With r2SCAN, we obtain for Pd9PtAu2 (P4/mmm, no. 123) (remark: metallic, and in good metals electrons carry most of the heat) a ratio of bulk to shear moduli (K/G) of 3.69, a speed of sound (longitudinal) of 4.25 km/s, a S-wave velocity VS of 1.89 km/s, a Debye-averaged speed of sound of 2.14 km/s, a Debye characteristic temperature of 256 K and a minimum lattice thermal conductivity of 0.72 W/mK.

With r2SCAN+U, we obtain for lithium manganese hydroxysulfate (LiMn(SO4)(OH)) (P21/c, no. 14) an rms atomic displacement of lithium per Cartesian direction at 0 K of 0.086 Å, an rms atomic displacement of manganese per Cartesian direction at 0 K of 0.047 Å, an rms atomic displacement of hydrogen per Cartesian direction at 0 K of 0.130 Å, an rms atomic displacement of sulfur per Cartesian direction at 0 K of 0.043 Å and an rms atomic displacement of oxygen per Cartesian direction at 0 K of 0.062 Å.

Calculations on Sn2Te3 (R-3m, no. 166) ((0001) in-plane biaxial strain of +3%) with rVV10 (remark: doubtful) yield a ΔE vs. the undeformed cell of 5.420 meV atom⁻¹.

Calculations on Tm(SO4)(OH) (P21/c, no. 14) (T/K = 300) with r2SCAN yield a cubic force at classical thermal amplitudes (% of harmonic) of 13, a Γ_4ph as a percentage of Γ_total for heat-carrying phonons of 13 and an off-diagonal contribution to lattice thermal conductivity in percent of 22.

With r2SCAN, we obtain for Ag2CrV2S6 (C2/m, no. 12) a ratio of bulk to shear moduli (K/G) of 3.48, a speed of sound (longitudinal) of 4.39 km/s, a S-wave velocity VS of 2.00 km/s, a Debye-averaged speed of sound of 2.26 km/s, a Debye characteristic temperature of 248 K and a minimum lattice thermal conductivity of 0.64 W/mK.

Calculations on SrSnIrO6 (P-31c) (at 600 K) with r2SCAN yield a cubic force at classical thermal amplitudes (% of harmonic) of 21, a Γ_4ph as a percentage of Γ_total for heat-carrying phonons of 11 and an off-diagonal contribution to lattice thermal conductivity in percent of 11.

Calculations on Hf4Mn2In5 (P2/m, no. 10) with r2SCAN yield an elastic stiffness C46 of 4.3 GPa.

Calculations on a cubic KF (100)/cubic FeS2 (100) heterostructure with r2SCAN+rVV10 with HSE06 band edges yield an Ev(film) - Ev(substrate) of -1.65 eV and an Ec(film) - Ec(substrate) of 4.51 eV.

Calculations on Fe2Ga3N5 (I-4m2, no. 119) (temperature: 300) with Boltzmann equation in r2SCAN yield an average phonon linewidth-to-frequency ratio at room temperature from the Boltzmann transport equation with r2SCAN of 0.25 % and a fractional contribution of intermode tunnelling to κph at room temperature from the phonon Boltzmann equation in r2SCAN of 0.17 %.

Calculations on C3H5CuIN3S (P21/c, no. 14) with r2SCAN+rVV10 yield an EFG Vzz (Cu) of -2.40 ×10²¹ V/m², an EFG asymmetry parameter η at the Cu site of 0.85, a Cu quadrupolar coupling constant CQ (absolute value) of 12.8 MHz, a highest nuclear quadrupole resonance frequency of copper of 7.10 MHz, an EFG Vzz (S) of 21.5 ×10²¹ V/m² and an EFG asymmetry parameter η at the S site of 0.34.

With r2SCAN, we obtain for ordered Rb1.5Na0.5OsO4 (P-3m1, no. 164) a minimum osmium–oxygen bond distance d_min of 1.77 Å, a minimum sodium–oxygen bond distance d_min of 2.41 Å and a minimum rubidium–oxygen bond distance d_min of 2.72 Å.

Calculations on rhombohedral vanadium(III) oxide ((10-10) in-plane biaxial strain of -3%, no out-of-plane cell relaxation) with PBEsol+DMFT yield a maximum long-time d-shell magnetic moment in the paramagnetic phase of 0.916 μ_B, a largest unscreened (instantaneous) d-shell local moment of 1.825 μ_B and a ratio of the quasiparticle effective mass to the band mass of 2.629.

Calculations on BaMg5Sn2 (Immm, no. 71) with r2SCAN yield a N_5d(EF) of Ba in states/(eV·Ba atom) of 0.42, a N_5s(EF) of Sn in states/(eV·Sn atom) of 0.026 and a N_5p(EF) of Sn in states/(eV·Sn atom) of 0.24.

Calculations on a Sb atom occupying a Sn lattice site in ordered Cu2Cd0.5Zn0.5SnS4 (P-42m, no. 111) (crystallographic site 1d, (x, y, z) = (0.5, 0.5, 0)) with r2SCAN with HSE06 band edges yield a (+1/0) defect level above the top of the valence band of 0.69 eV, a donor ionization energy (+1/0) of 0.44 eV, an acceptor ionization energy (0/-1) of 1.06 eV and a (0/-1) defect level below the bottom of the conduction band of 0.08 eV.

With r2SCAN+SOC, we obtain for Hg5Se4S (R3m) (remark: The undoped crystal's own electrons and holes change the coefficient by 10 μV/K or more up to 10¹⁹ per cm³ at 300 K, up to 10²⁰ at 600 K and up to 10²⁰ at 900 K, and the second set's often at heavier doping and lower temperature too. Those values, of which some even have their sign reversed, hang on the overlap, and on giving electrons and holes the same relaxation time. r2SCAN can close a real gap) an intrinsic a-axis conductivity normalised by the relaxation time τ at room temperature of 0.98 ×10¹⁸ per Ω m s, an intrinsic a-axis conductivity normalised by the relaxation time τ at 600 K of 2.5 ×10¹⁸ per Ω m s, an intrinsic a-axis conductivity normalised by the relaxation time τ at 900 K of 4.4 ×10¹⁸ per Ω m s, a conductivity-to-relaxation-time ratio (undoped, c direction, 300 K) of 0.61 ×10¹⁸ per Ω m s, a conductivity-to-relaxation-time ratio (undoped, c direction, 600 K) of 1.9 ×10¹⁸ per Ω m s and a conductivity-to-relaxation-time ratio (undoped, c direction, 900 K) of 3.4 ×10¹⁸ per Ω m s.

With HSE06, we obtain for SrHgF4 (P4/nmm, no. 129) (superlattice with 2/2 periodicity) a theoretical Eg of 3.84 eV.

With r2SCAN+rVV10, we obtain for cubic NbRh3 (100) on cubic RuS2 (100) (remark: this method failed a lab check: work of separation) a work of separation per unit area of 3.27 J/m².

With r2SCAN+rVV10, we obtain for Tl2PaI4Br2 (C2/m, no. 12) an average QTAIM charge of Tl of 0.69 e, an average QTAIM charge of Pa of 2.16 e, an average QTAIM charge of I of -0.57 e and an average QTAIM charge of Br of -0.64 e.

With r2SCAN+rVV10, we obtain for Sr2CaSnTe4 (10-1) (P2/m, no. 10) (outermost layer SrCaTe2, subsurface SrSnTe2, from the bulk band edges) a surface electron affinity (EA) of 2.33 eV.

With HSEsol, we obtain for orthorhombic cobalt monophosphide a spin moment of cobalt of 0.38 μ_B.

With r2SCAN+rVV10, we obtain for C14H24Ag2F4O4S4 (P-1, no. 2) an effective hole mass for density of states calculations of 4.4 m0, an effective DOS Nv (T = 300 K) of 2.3e+20 cm^-3 and a ΔE(VB1–VB2) of 0.09 eV.

Calculations on CeMnSi (P4/nmm, no. 129) with r2SCAN yield a 5d orbital population per Ce atom (occupied states) of 2.3, a barycentre of the filled part of the Ce 5d band referenced to the Fermi energy of -2.12 eV, a 4f orbital population per Ce atom (occupied states) of 1.1, a barycentre of the filled part of the Ce 4f band referenced to the Fermi energy of -0.34 eV, a 3d orbital population per Mn atom (occupied states) of 5.6 and a barycentre of the filled part of the Mn 3d band referenced to the Fermi energy of -3.23 eV.

With PET-OMat-S (machine-learned potential), we obtain for Mg6PtGa2 (P-62m, no. 189) a cell volume per atom of 19.5 Å^3/atom.

Calculations on Ti2Pt2GaBi (I-42d) with r2SCAN yield a dE_g/dP of 6.9 meV/GPa, a theoretical derivative of the band gap with respect to ln V of -0.97 eV, a theoretical change in the smallest direct energy gap per unit volumetric strain of -0.97 eV and a bulk modulus under hydrostatic loading of 139 GPa.